Q: What does r2SCAN meta-GGA give for La2Rh4PtGe3 (space group P-4m2)?
A: The calculated band gap with spin-orbit coupling is 0.00 eV.

Task: estimate the r2SCAN meta-GGA result for hexagonal Ti-Ag-Sn compound TiAgSn (space group P6_3/mmc).
Answer: calculated band gap with spin-orbit coupling 0.00 eV

Q: What does r2SCAN meta-GGA give for monoclinic Sc-Pt-Au compound Sc8PtAu2 (space group C2/m)?
A: The calculated band gap with spin-orbit coupling is 0.00 eV.

Q: What does r2SCAN meta-GGA give for monoclinic Mg-Pd-Pt compound MgPdPt (space group Pm)?
A: The calculated band gap with spin-orbit coupling is 0.00 eV.

Task: estimate the HSE06 hybrid DFT result for orthorhombic PtRh2Te2 (platinum rhodium telluride) (space group Ibam).
Answer: calculated band gap with spin-orbit coupling 0.00 eV

Task: estimate the r2SCAN meta-GGA result for tetragonal Mg-Pd-Pt compound Mg2PdPt (space group I4/mmm).
Answer: calculated band gap with spin-orbit coupling 0.00 eV

Q: What does r2SCAN+rVV10 give for monoclinic Ba2Pd2Sb (barium palladium antimonide) (space group C2/c)?
A: The calculated band gap with spin-orbit coupling is 0.00 eV.

Q: What does r2SCAN meta-GGA give for orthorhombic Hf-Pd-Pt compound Hf2PdPt5 (space group Pbam)?
A: The calculated band gap with spin-orbit coupling is 0.00 eV.